{"formula": "hexagonal Y5Ru19P12", "sg": "No. 189", "xc": "r²SCAN", "remark": "metallic, and in good metals electrons carry most of the heat", "bulk over shear modulus": 2.35, "longitudinal sound speed [km/s]": 6.40, "transverse sound speed [km/s]": 3.33, "mean sound speed [km/s]": 3.73, "Debye temperature [K]": 453, "minimum lattice thermal conductivity [W/(m K)]": 1.2}
{"formula": "rhombohedral La3Pt4", "sg": "No. 148", "case": "lutetium atom occupying a lanthanum lattice site (LuLa), 1 in 12", "xc": "r²SCAN", "density of states within about 0.4 eV of the Fermi level [states/eV per atom]": 0.464}
{"formula": "triclinic C4H16B5NO11", "sg": "No. 1", "xc": "PBEsol+D3", "theoretical smallest direct gap [eV]": 5.754}
{"formula": "Ag2InGeS4", "sg": "I-4", "xc": "r²SCAN", "mean Bader charge (Ag) [e]": 0.43, "mean Bader charge (In) [e]": 1.31, "mean Bader charge (Ge) [e]": 1.09, "mean Bader charge (S) [e]": -0.81}
{"formula": "orthorhombic Bi2SiO5 (bismuth metasilicate)", "sg": "No. 36", "case": "conduction electrons", "xc": "HSE06+SOC", "Seebeck coefficient at 900 K (doping 1e+18 per cm³) [μV/K]": -610, "Seebeck coefficient at 900 K (doping 1e+19 per cm³) [μV/K]": -412, "Seebeck coefficient at 900 K (doping 1e+20 per cm³) [μV/K]": -218, "Seebeck coefficient at 900 K (doping 1e+21 per cm³) [μV/K]": -52}
{"formula": "B-type scandium sesquioxide", "sg": "No. 12", "case": "conduction electrons", "xc": "HSE06+SOC", "Seebeck coefficient at 600 K (doping 1e+18 per cm³) [μV/K]": -676, "Seebeck coefficient at 600 K (doping 1e+19 per cm³) [μV/K]": -478, "Seebeck coefficient at 600 K (doping 1e+20 per cm³) [μV/K]": -286, "Seebeck coefficient at 600 K (doping 1e+21 per cm³) [μV/K]": -127}
{"formula": "tetragonal Ni5Al4Si", "sg": "No. 123", "xc": "HSE06", "theoretical band gap [eV]": 0.0}
{"formula": "Fm-3m RbF(100) on P4mm BaTiO3(100)", "xc": "r²SCAN+rVV10", "work of separation [J/m²]": 1.74, "shortest distance across [Å]": 2.06, "interface dipole [eV]": -2.66}
{"formula": "tetragonal Ca8Al", "sg": "No. 139", "xc": "r²SCAN", "states at the Fermi level per eV per atom of its element (Ca 3d)": 0.52, "states at the Fermi level per eV per atom of its element (Al 3p)": 0.50}
{"formula": "monoclinic SrFe(PO4)F2", "sg": "No. 14", "case": "at 300 K", "xc": "r²SCAN+U", "median free path (heat carriers) [nm]": 1.8, "median speed (heat carriers) [km/s]": 1.9, "median lifetime (heat carriers) [ps]": 1.2}
{"formula": "trigonal MgTlO6I", "sg": "No. 149", "xc": "PBEsol", "lowest optical phonon at the zone centre (negative if imaginary) [cm⁻¹]": 91.67}
{"formula": "rhombohedral Co6Pd", "sg": "No. 166", "case": "nickel atom occupying a cobalt lattice site (NiCo) (site 1 of 3), 16.7% Ni", "xc": "optPBE-vdW", "density of states within about 0.4 eV of the Fermi level [states/eV per atom]": 1.176, "spin polarisation near the Fermi level [%]": -67.99, "net spin moment of the cell [μB]": 9.185, "largest spin moment on one atom [μB]": 1.747}